Simulation summary

Formula & Symmetry & Method & Result \\
\hline
YSc & No. 164 & r2SCAN meta-GGA & energy above hull 56 meV/atom; cohesive energy 4.02 eV/atom; states at Fermi level 0.79 per eV per atom; unenhanced Sommerfeld coefficient 3.70 mJ/(mol K²); density 3.80 g/cm³ \\
YGa$_{2}$Si & No. 123 & r2SCAN meta-GGA & energy above hull 174 meV/atom; cohesive energy 4.02 eV/atom; states at Fermi level 0.38 per eV per atom; unenhanced Sommerfeld coefficient 3.64 mJ/(mol K²); density 5.67 g/cm³ \\
LaCu$_{5}$Ag & No. 62 & r2SCAN meta-GGA & energy above hull 0.0 meV/atom; cohesive energy 3.90 eV/atom; states at Fermi level 0.44 per eV per atom; unenhanced Sommerfeld coefficient 7.28 mJ/(mol K²); density 8.55 g/cm³ \\
Sc$_{4}$ZrIn$_{3}$ & No. 139 & r2SCAN meta-GGA & energy above hull 62 meV/atom; cohesive energy 4.04 eV/atom; states at Fermi level 0.84 per eV per atom; unenhanced Sommerfeld coefficient 15.84 mJ/(mol K²); density 5.67 g/cm³ \\
Y$_{2}$P & No. 62 & r2SCAN meta-GGA & energy above hull 94 meV/atom; cohesive energy 5.04 eV/atom; states at Fermi level 0.57 per eV per atom; unenhanced Sommerfeld coefficient 4.02 mJ/(mol K²); density 4.69 g/cm³ \\
Sc8P3Te4S & R-3m & r2SCAN meta-GGA & energy above hull 34 meV/atom; cohesive energy 5.02 eV/atom; states at Fermi level 0.43 per eV per atom; unenhanced Sommerfeld coefficient 16.2 mJ/(mol K²); density 4.74 g/cm³; formation energy with spin-orbit coupling -1.612 eV/atom \\
Y$_{3}$Ni$_{3}$Cu & No. 63 & r2SCAN meta-GGA & energy above hull 2 meV/atom; cohesive energy 4.66 eV/atom; states at Fermi level 0.62 per eV per atom; unenhanced Sommerfeld coefficient 10.15 mJ/(mol K²); density 6.52 g/cm³ \\
V6MnRh & Amm2 & r2SCAN meta-GGA & energy above hull 49 meV/atom; cohesive energy 4.79 eV/atom; states at Fermi level 0.56 per eV per atom; unenhanced Sommerfeld coefficient 10.64 mJ/(mol K²); density 7.45 g/cm³ \\
Sn$_{4}$SbTe$_{7}$ & No. 164 & r2SCAN+rVV10 & energy above hull 5 meV/atom; cohesive energy 3.07 eV/atom; states at Fermi level 0.45 per eV per atom; unenhanced Sommerfeld coefficient 12.6 mJ/(mol K²); density 6.43 g/cm³; formation energy with spin-orbit coupling -0.212 eV/atom \\
Y2InAl & P4/mmm & r2SCAN meta-GGA & energy above hull 75 meV/atom; cohesive energy 4.07 eV/atom; states at Fermi level 0.41 per eV per atom; unenhanced Sommerfeld coefficient 3.92 mJ/(mol K²); density 5.32 g/cm³ \\
TiCr3Pd12 & P4/mmm & r2SCAN meta-GGA & energy above hull 0.0 meV/atom; cohesive energy 4.31 eV/atom; states at Fermi level 1.07 per eV per atom; unenhanced Sommerfeld coefficient 40.2 mJ/(mol K²); density 10.41 g/cm³ \\
CoRhAs & No. 216 & r2SCAN meta-GGA & energy above hull 153 meV/atom; cohesive energy 4.56 eV/atom; states at Fermi level 0.40 per eV per atom; unenhanced Sommerfeld coefficient 2.79 mJ/(mol K²); density 9.12 g/cm³ \\
FrInO & No. 64 & r2SCAN+rVV10 & energy above hull 0.0 meV/atom; states at Fermi level 0.018 per eV per atom; unenhanced Sommerfeld coefficient 0.12 mJ/(mol K²); density 7.06 g/cm³; formation energy with spin-orbit coupling -1.257 eV/atom \\
Hf2Ti4TaNb2 & P-1 & r2SCAN meta-GGA & energy above hull 86 meV/atom; cohesive energy 5.74 eV/atom; states at Fermi level 1.02 per eV per atom; unenhanced Sommerfeld coefficient 21.69 mJ/(mol K²); density 8.99 g/cm³; formation energy with spin-orbit coupling 0.069 eV/atom \\
BaAcAg4 & P6/mmm & r2SCAN meta-GGA & energy above hull 2 meV/atom; cohesive energy 3.14 eV/atom; states at Fermi level 0.62 per eV per atom; unenhanced Sommerfeld coefficient 8.82 mJ/(mol K²); density 7.71 g/cm³; formation energy with spin-orbit coupling -0.304 eV/atom \\
AgIn6Bi2 & P21/c & r2SCAN+rVV10 & energy above hull 80 meV/atom; cohesive energy 2.64 eV/atom; states at Fermi level 0.45 per eV per atom; unenhanced Sommerfeld coefficient 9.54 mJ/(mol K²); density 8.47 g/cm³; formation energy with spin-orbit coupling 0.047 eV/atom \\
Co$_{4}$CuAl$_{12}$ & No. 12 & r2SCAN meta-GGA & energy above hull 2 meV/atom; cohesive energy 4.25 eV/atom; states at Fermi level 0.24 per eV per atom; unenhanced Sommerfeld coefficient 9.5 mJ/(mol K²); density 4.43 g/cm³ \\
SrAu4Ge3 & P4/mmm & r2SCAN meta-GGA & energy above hull 64 meV/atom; cohesive energy 3.68 eV/atom; states at Fermi level 0.34 per eV per atom; unenhanced Sommerfeld coefficient 6.40 mJ/(mol K²); density 10.93 g/cm³; formation energy with spin-orbit coupling -0.295 eV/atom \\
La$_{2}$Ni$_{4}$Zn$_{5}$ & No. 69 & r2SCAN meta-GGA & energy above hull 51 meV/atom; cohesive energy 3.40 eV/atom; states at Fermi level 0.51 per eV per atom; unenhanced Sommerfeld coefficient 13.1 mJ/(mol K²); density 7.56 g/cm³ \\
CaAg3Al3 & P21/m & r2SCAN meta-GGA & energy above hull 85 meV/atom; cohesive energy 3.25 eV/atom; states at Fermi level 0.31 per eV per atom; unenhanced Sommerfeld coefficient 5.18 mJ/(mol K²); density 5.59 g/cm³ \\
PtSc6Se5 & C2/m & r2SCAN meta-GGA & energy above hull 2 meV/atom; cohesive energy 5.29 eV/atom; states at Fermi level 0.25 per eV per atom; unenhanced Sommerfeld coefficient 7.2 mJ/(mol K²); density 5.72 g/cm³; formation energy with spin-orbit coupling -1.748 eV/atom \\
Ba2Mn2S5 & P4/mmm & r2SCAN meta-GGA & energy above hull 93 meV/atom; cohesive energy 4.35 eV/atom; states at Fermi level 0.31 per eV per atom; unenhanced Sommerfeld coefficient 6.66 mJ/(mol K²); density 4.17 g/cm³ \\
Co$_{2}$GaAl & No. 123 & r2SCAN meta-GGA & energy above hull 2 meV/atom; cohesive energy 4.33 eV/atom; states at Fermi level 0.21 per eV per atom; unenhanced Sommerfeld coefficient 2.00 mJ/(mol K²); density 7.73 g/cm³ \\
Pt$_{2}$AlSn$_{4}$ & No. 166 & r2SCAN meta-GGA & energy above hull 87 meV/atom; cohesive energy 4.42 eV/atom; states at Fermi level 0.23 per eV per atom; unenhanced Sommerfeld coefficient 3.85 mJ/(mol K²); density 9.66 g/cm³; formation energy with spin-orbit coupling -0.404 eV/atom \\
Ta$_{4}$NbW$_{3}$ & No. 47 & r2SCAN meta-GGA & energy above hull 15 meV/atom; cohesive energy 7.84 eV/atom; states at Fermi level 0.89 per eV per atom; unenhanced Sommerfeld coefficient 16.80 mJ/(mol K²); density 16.63 g/cm³; formation energy with spin-orbit coupling -0.065 eV/atom \\
AgCrTiS$_{4}$ & No. 11 & r2SCAN meta-GGA & energy above hull 44 meV/atom; cohesive energy 4.29 eV/atom; states at Fermi level 0.37 per eV per atom; unenhanced Sommerfeld coefficient 6.02 mJ/(mol K²); density 4.25 g/cm³ \\
RhPdCu6 & P4/mmm & r2SCAN meta-GGA & energy above hull 26 meV/atom; cohesive energy 4.14 eV/atom; states at Fermi level 0.61 per eV per atom; unenhanced Sommerfeld coefficient 11.44 mJ/(mol K²); density 9.99 g/cm³ \\
PuTc$_{2}$Ge$_{2}$C & No. 123 & r2SCAN meta-GGA & energy above hull 8 meV/atom; cohesive energy 5.55 eV/atom; states at Fermi level 1.06 per eV per atom; unenhanced Sommerfeld coefficient 15.00 mJ/(mol K²); density 10.57 g/cm³; formation energy with spin-orbit coupling -0.355 eV/atom \\
Ba4NbAs4 & P42/nmc & r2SCAN+rVV10 & energy above hull 74 meV/atom; cohesive energy 4.28 eV/atom; states at Fermi level 0.39 per eV per atom; unenhanced Sommerfeld coefficient 8.19 mJ/(mol K²); density 5.08 g/cm³ \\
Ce$_{2}$PuTaN$_{5}$ & No. 36 & r2SCAN meta-GGA & energy above hull 70 meV/atom; cohesive energy 6.31 eV/atom; states at Fermi level 0.34 per eV per atom; unenhanced Sommerfeld coefficient 7.11 mJ/(mol K²); density 9.81 g/cm³; formation energy with spin-orbit coupling -1.542 eV/atom \\
Ca$_{4}$La$_{2}$Bi$_{3}$O$_{2}$ & No. 139 & r2SCAN+rVV10 & energy above hull 30 meV/atom; cohesive energy 4.70 eV/atom; states at Fermi level 0.28 per eV per atom; unenhanced Sommerfeld coefficient 7.2 mJ/(mol K²); density 6.20 g/cm³; formation energy with spin-orbit coupling -1.896 eV/atom \\
Mn$_{6}$O$_{11}$F & No. 38 & r2SCAN+U & energy above hull 30 meV/atom; states at Fermi level 0.07 per eV per atom; unenhanced Sommerfeld coefficient 2.9 mJ/(mol K²); density 5.09 g/cm³ \\